First-principles data

Mo$_{2}$ScTlO$_{8}$ (space group P$\bar{3}$m1) by r2SCAN meta-GGA => ΔE$_{hull}$ 7 meV atom⁻¹, crystal binding energy relative to isolated atoms 5.73 eV atom⁻¹, volumetric mass density 4.35 g/cc, heat of formation with spin-orbit effects included -2.374 eV atom⁻¹
SrPb4S5 (space group Immm) by r2SCAN+rVV10 => ΔE$_{hull}$ 5 meV atom⁻¹, crystal binding energy relative to isolated atoms 4.01 eV atom⁻¹, volumetric mass density 6.76 g/cc, heat of formation with spin-orbit effects included -0.935 eV atom⁻¹
trigonal Ce1 Cs1 F6 Na1 (space group P$\bar{3}$1c) by r2SCAN meta-GGA => ΔE$_{hull}$ 48 meV atom⁻¹, crystal binding energy relative to isolated atoms 4.78 eV atom⁻¹, volumetric mass density 3.40 g/cc
PaTl$_{3}$I$_{2}$Br$_{6}$ (space group C2/m) by r2SCAN+rVV10 => ΔE$_{hull}$ 58 meV atom⁻¹, crystal binding energy relative to isolated atoms 3.28 eV atom⁻¹, volumetric mass density 5.49 g/cc, heat of formation with spin-orbit effects included -1.104 eV atom⁻¹
V$_{3}$Nb$_{2}$Ag$_{15}$S$_{20}$ (space group P$\bar{4}$2m) by r2SCAN+rVV10 => ΔE$_{hull}$ 51 meV atom⁻¹, crystal binding energy relative to isolated atoms 3.89 eV atom⁻¹, volumetric mass density 4.10 g/cc
NaGdN$_{4}$H$_{8}$ (space group C2/c) by r2SCAN meta-GGA => ΔE$_{hull}$ 0.0 meV atom⁻¹, crystal binding energy relative to isolated atoms 3.65 eV atom⁻¹, volumetric mass density 2.94 g/cc
Be$_{2}$MgBaCl$_{8}$ (space group R$\bar{3}$) by r2SCAN meta-GGA => ΔE$_{hull}$ 27 meV atom⁻¹, crystal binding energy relative to isolated atoms 3.89 eV atom⁻¹, volumetric mass density 2.90 g/cc
BiAcK$_{2}$S$_{4}$ (space group P2/m) by r2SCAN+rVV10 => ΔE$_{hull}$ 8 meV atom⁻¹, crystal binding energy relative to isolated atoms 4.13 eV atom⁻¹, volumetric mass density 4.64 g/cc, heat of formation with spin-orbit effects included -1.518 eV atom⁻¹
Np$_{2}$LaNa$_{3}$Te$_{6}$ (space group C2/m) by r2SCAN+rVV10 => ΔE$_{hull}$ 0.0 meV atom⁻¹, crystal binding energy relative to isolated atoms 4.15 eV atom⁻¹, volumetric mass density 6.04 g/cc
ScMgCsBr$_{6}$ (space group P312) by r2SCAN+rVV10 => ΔE$_{hull}$ 48 meV atom⁻¹, crystal binding energy relative to isolated atoms 3.63 eV atom⁻¹, volumetric mass density 3.44 g/cc
tetragonal Bi4 Cl2 Ru1 (space group I4/m) by r2SCAN+rVV10 => ΔE$_{hull}$ 6 meV atom⁻¹, crystal binding energy relative to isolated atoms 3.26 eV atom⁻¹, volumetric mass density 8.06 g/cc, heat of formation with spin-orbit effects included -0.426 eV atom⁻¹
Sn$_{2}$PbCl$_{6}$ (space group P2$_{1}$/c) by r2SCAN+rVV10 => ΔE$_{hull}$ 32 meV atom⁻¹, crystal binding energy relative to isolated atoms 3.26 eV atom⁻¹, volumetric mass density 4.47 g/cc, heat of formation with spin-orbit effects included -1.227 eV atom⁻¹
Mn6OF11 (space group Cm) by r2SCAN+U => ΔE$_{hull}$ 28 meV atom⁻¹, volumetric mass density 4.02 g/cc
Rb3LaSb2Te6 (space group C2/m) by r2SCAN+rVV10 => ΔE$_{hull}$ 10 meV atom⁻¹, crystal binding energy relative to isolated atoms 3.25 eV atom⁻¹, volumetric mass density 5.09 g/cc, heat of formation with spin-orbit effects included -0.967 eV atom⁻¹
K3Na3PbCl8 (space group R-3m) by r2SCAN+rVV10 => ΔE$_{hull}$ 37 meV atom⁻¹, crystal binding energy relative to isolated atoms 3.36 eV atom⁻¹, volumetric mass density 2.71 g/cc, heat of formation with spin-orbit effects included -2.018 eV atom⁻¹
Hg$_{3}$Cs$_{4}$Cl$_{10}$ (space group I4/mmm) by r2SCAN+rVV10 => ΔE$_{hull}$ 1 meV atom⁻¹, crystal binding energy relative to isolated atoms 2.69 eV atom⁻¹, volumetric mass density 4.67 g/cc, heat of formation with spin-orbit effects included -1.596 eV atom⁻¹
barium metatantalate (BaTa$_{2}$O$_{6}$) (space group C2/m) by r2SCAN meta-GGA => ΔE$_{hull}$ 66 meV atom⁻¹, crystal binding energy relative to isolated atoms 7.11 eV atom⁻¹, volumetric mass density 7.01 g/cc, heat of formation with spin-orbit effects included -3.214 eV atom⁻¹; vs experimental value: BaTa2O6 (hexagonal, P6/mmm): density 7.65 g/cm³ (experimental density)
elpasolite AlLiK$_{2}$F$_{6}$ by r2SCAN meta-GGA => ΔE$_{hull}$ 0.0 meV atom⁻¹, crystal binding energy relative to isolated atoms 4.71 eV atom⁻¹, volumetric mass density 3.15 g/cc; vs experimental value: AlLiK2F6 (high-temperature form, P3m1): density 2.996 g/cm³ (single crystal, directly measured density)
C$_{15}$H$_{13}$ClN$_{2}$OS (space group P$\bar{1}$) by r2SCAN+rVV10 => ΔE$_{hull}$ 254 meV atom⁻¹, crystal binding energy relative to isolated atoms 5.00 eV atom⁻¹, volumetric mass density 1.48 g/cc
Co$_{2}$Mn$_{2}$Ti$_{2}$GeSi (space group P$\bar{4}$m2) by r2SCAN meta-GGA => ΔE$_{hull}$ 147 meV atom⁻¹, crystal binding energy relative to isolated atoms 4.66 eV atom⁻¹, volumetric mass density 7.52 g/cc
TcCa$_{2}$Na$_{3}$O$_{6}$ (space group C2/m) by r2SCAN meta-GGA => ΔE$_{hull}$ 1 meV atom⁻¹, crystal binding energy relative to isolated atoms 4.82 eV atom⁻¹, volumetric mass density 3.79 g/cc
VLi$_{2}$F$_{6}$ (space group P4$_{2}$/mnm) by r2SCAN+U => ΔE$_{hull}$ 0.0 meV atom⁻¹, volumetric mass density 3.19 g/cc
VZnF$_{6}$ (space group C2/m) by r2SCAN+U => ΔE$_{hull}$ 5 meV atom⁻¹, volumetric mass density 3.66 g/cc
FeZrP$_{3}$O$_{12}$ (space group Pna2$_{1}$) by r2SCAN+U => ΔE$_{hull}$ 140 meV atom⁻¹, volumetric mass density 2.96 g/cc